At the r2SCAN+rVV10 and r2SCAN level, Zn2Sn2Sb3P (C2, no. 5) shows a mean electronic permittivity of 15.91. According to GGA-PBEsol, a Si-for-O substitution (2-fold site) in palmierite-type Ba3Nb2O8 (1 in 32) has a theoretical gap between filled and empty levels of 0.915 eV. According to r²SCAN, CoRu3 (P63/mmc, no. 194) has a states at the Fermi level of 0.99 per eV per atom. According to r2SCAN+rVV10 shifted to the HSE06 gap, CHN5O3 (Cc, no. 9) has a refractive index at 589 nm (along c) of 1.63, a refractive index at 589 nm (along b) of 1.80 and a refractive index at 589 nm (perpendicular to the bc plane) of 1.95. According to r2SCAN+U, CaCuV2O7 (P2/c, no. 13) has a Neel temperature of 1.7 K, a mean field temperature of 12 K, a Curie Weiss temperature of -5.0 K, a magnon bandwidth of 6.5 meV, a fastest magnon speed of 1.3 km/s and a slowest magnon speed of 0.11 km/s. According to Boltzmann equation in r2SCAN, Cu2In2TeS3 (C2, no. 5) has a share of the lattice thermal conductivity that is tunnelling between modes at 300 K by the Boltzmann equation in r2SCAN of 1.51 %, a ratio of the best direction's lattice thermal conductivity to the worst's at 300 K by the Boltzmann equation in r2SCAN of 1.11, a lattice thermal conductivity in its worst direction at 300 K by the Boltzmann equation in r2SCAN of 5.96 W/(m K), a mean width of the phonons, as a share of their frequency, in r2SCAN at 300 K of 2.5 % and a mean lattice thermal conductivity in r2SCAN at 300 K of 6.27 W/(m K). According to WC, In4P3Sb (Amm2, no. 38) has a volume of 27 Å³ per atom. At the r2SCAN+U level, Ba3YFe2O9 (P3m1) shows an effective density of valence states at 300 K of 7e+20 per cm³, a distance to the next valence band of its spin of 0.00 eV and a distance to the valence top of the other spin of 0.54 eV.